When CuZn(110) on β-gallia-structured Al<sub>2</sub>O<sub>3</sub>(100) is calculated with r²SCAN+rVV10, the equilibrium interface separation d<sub>eq</sub> is 2.89 Å.
We ran r²SCAN+rVV10 on Cd(0001) on AlF<sub>3</sub>(01−12) and found that its equilibrium interface separation d<sub>eq</sub> is 2.65 Å.
We ran r²SCAN+rVV10 on RuAl(110) on ZrO2(001) (tetragonal zirconia structure) and found that its equilibrium interface separation d<sub>eq</sub> is 1.64 Å.
We ran r²SCAN+rVV10 on In(101) on NbN(110) and found that its equilibrium interface separation d<sub>eq</sub> is 2.26 Å.